DFT results

Compound & Symmetry & Case & Functional & Remark & Result \\
\hline
ScNiZn & Pnma & - & r2SCAN meta-GGA & - & unscreened plasma energy of free electrons 3.97 eV; least unscreened plasma energy over polarisations 2.75 eV; lowest plasmon 13.18 eV; plasmonic quality −ε1/ε2 at 633 nm 0.17; sunlight absorbed by an opaque piece 36 %; daylight through a 10 nm film 21 % \\
Ca2Cu5N3 & P4/mmm & - & r2SCAN meta-GGA & - & volume 14.9 Å³/atom \\
KLiPbO$_3$ & P2$_1$/m & - & r2SCAN meta-GGA & - & hole mass (along b) 3.7 m_e; hole mass (at 7° from the normal to the bc plane) 7.7 m_e; hole mass (at 7° from c) 30 m_e \\
Ca$_2$PbCdCl$_8$ & P2/m & - & r²SCAN+rVV10 & - & energy above hull 36 meV/atom; cohesive energy 3.70 eV/atom; density 3.43 g/cm³; formation energy with spin-orbit coupling -2.064 eV/atom \\
Pb2ScBiO6 & Fm-3m & - & HSE06 hybrid DFT & - & calculated smallest direct gap 3.575 eV \\
Ti$_5$Al$_2$C$_2$N & R$\bar{3}$m & Hf$_{Ti}$ (next to 3 C), 1/20 substitution & r²SCAN+SOC & - & density of states within about 0.4 eV of the Fermi level 0.371 states/eV per atom \\
Ca$_2$Pt$_4$Zn$_3$Ga & P$\bar{4}$m2 & V$_{Pt}^{×}$ (site 2 of 3), pure-element reservoirs, 30-atom supercell & r2SCAN meta-GGA & - & formation energy 1.67 eV \\
Eu2GeSe4 & P21/m & - & r²SCAN+rVV10 & - & field gradient Vzz (Ge) 1.42 ×10²¹ V/m²; field gradient's asymmetry (Ge) 0.21; quadrupole coupling size (Ge) 6.74 MHz; highest NQR line (Ge) 1.12 MHz \\
Li2FeF4 & I4/m & - & r²SCAN+U & - & shear modulus 8 GPa; Young's modulus 18 GPa \\
LaCu2Si & R-3m & - & r2SCAN meta-GGA & - & volume 18.5 Å³/atom \\
CaMnIrSi$_2$ & I$\bar{4}$m2 & - & r2SCAN meta-GGA & - & field gradient Vzz (Ca) -1.56 ×10²¹ V/m²; field gradient's asymmetry (Ca) 0.00; quadrupole coupling size (Ca) 1.54 MHz; highest NQR line (Ca) 0.331 MHz; field gradient's asymmetry (Mn) 0.00 \\
K$_2$Np$_3$SnS$_8$ & R3m & - & r²SCAN+rVV10 & - & electron effective mass 25.00 m_e \\
La5Ru4P4O6 & I4/mmm & - & r2SCAN meta-GGA & - & density 6.56 g/cm³; energy above competing phases 49 meV/atom; cohesive energy 6.40 eV/atom; states at Fermi level 0.23 per eV per atom \\
Nb$_2$CAs MAX phase & P6$_3$/mmc & - & r²SCAN0 & without LO-TO splitting & highest zone-center phonon 624 cm-1 \\
TaIrSi & Pnma & - & r²SCAN+SOC & The undoped crystal's own electrons and holes change the coefficient by 10 μV/K or more up to 10²¹ per cm³ at 300 K, up to 10²¹ at 600 K and up to 10²¹ at 900 K, and the second set's often at heavier doping and lower temperature too. Those values, of which some even have their sign reversed, hang on the overlap, and on giving electrons and holes the same relaxation time. HSE06 gives these bands no gap & undoped Seebeck coefficient (c, 300 K) 6 μV/K; undoped Seebeck coefficient (c, 600 K) 7 μV/K; undoped Seebeck coefficient (c, 900 K) 5 μV/K \\
ScSnNbO$_6$ & P4$_2$nm & - & r2SCAN meta-GGA & - & hole mass (in the ab plane) 1.8 m_e; hole mass (along c) 2.1 m_e \\
ScRu$_2$In & P4/mmm & - & r2SCAN meta-GGA & - & colour CIELAB (L*) 69; colour CIELAB (a*) -1; colour CIELAB (b*) -6; colour CIELAB (C*) 6 \\
MnNi$_5$As & P4/mmm & - & r2SCAN meta-GGA & - & reflectance (450 nm) 59 %; reflectance (550 nm) 60 %; reflectance (633 nm) 62 %; reflectance (650 nm) 62 % \\
Na4Se3S & P3m1 & - & r2SCAN meta-GGA & - & field gradient Vzz (S) 26.6 ×10²¹ V/m²; field gradient's asymmetry (S) 0.00; quadrupole coupling size (S) 44.6 MHz; highest NQR line (S) 22.3 MHz \\
LiTiPdGa & F-43m & - & r2SCAN meta-GGA & - & volume 14.1 Å³/atom \\
CaZn$_2$Ga$_3$ & P6/mmm & - & PET-MAD-S 1.6 (machine-learned potential) & without LO-TO splitting & highest zone-center phonon 225 cm-1 \\
NH$_4$NaLi$_2$(SO$_4$)$_2$ & C2 & - & r2SCAN meta-GGA & - & elastic constant (C11) 57.3 GPa; elastic constant (C12) 20.5 GPa; elastic constant (C13) 22.8 GPa; elastic constant (C22) 70.8 GPa; elastic constant (C23) 23.9 GPa; elastic constant (C33) 55.2 GPa \\
La$_3$Pt$_4$Zn$_2$ & C2/m & - & r2SCAN meta-GGA & - & colour CIELAB (L*) 72; colour CIELAB (a*) 5; colour CIELAB (b*) 0.00; colour CIELAB (C*) 5 \\
V$_2$Al & Fmmm & - & HSE06 hybrid DFT & doubtful: it includes the strain energy of another functional's geometry & formation energy -0.22 eV/atom \\
MgGaAlS$_4$ & I$\bar{4}$ & - & r2SCAN meta-GGA & signs depend on the cell's orientation & electrons' part of the Pockels coefficient (r41) 1.53 pm/V; electrons' part of the Pockels coefficient (r63) 1.58 pm/V; electrons' part of the Pockels coefficient (r51) -0.02 pm/V; electrons' part of the Pockels coefficient (r13) -0.02 pm/V \\
SnGeO$_3$ & P2$_1$/c & - & r²SCAN+rVV10 & - & electrons per atom (filled shells, Sn 5s) 1.7; band centre from the valence band top (filled shells, Sn 5s) -3.91 eV; electrons per atom (filled shells, Sn 5p) 1.1; band centre from the valence band top (filled shells, Sn 5p) -3.09 eV; electrons per atom (filled shells, Ge 4s) 0.5; band centre from the valence band top (filled shells, Ge 4s) -8.79 eV \\
AgZn2GaSe4 & I-42m & Ag migration by the vacancy mechanism, charge: 1, path: the easiest & r²SCAN on a learned potential's paths & - & migration barrier 1.43 eV \\
CrPd$_5$Ag$_2$ & I4/mmm & - & r2SCAN meta-GGA & - & volume 15.4 Å³/atom \\
Na4Ga3Ge3O12Br & P-43n & - & r2SCAN meta-GGA & without LO-TO splitting & highest zone-center phonon 882 cm-1 \\
BaHfAl & Cmcm & - & r2SCAN meta-GGA & - & magnetic moment 0.01 μB/atom \\
C10H13NO6 & P1 & - & r²SCAN+rVV10 shifted to the HSE06 gap & - & onset of direct absorption at 1 per μm 5.50 eV; calculated onset above band gap 0.09 eV; onset of direct absorption at 10 per μm 5.80 eV; direct absorption at 589 nm 0.00 per μm; efficiency of an ideal solar cell 0.5 μm thick by direct absorption 0.0 % \\
In$_5$Ga$_6$Sn & C2/m & - & r2SCAN meta-GGA & - & colour CIELAB (L*) 96; colour CIELAB (a*) 0.00; colour CIELAB (b*) 0.00; colour CIELAB (C*) 0.00 \\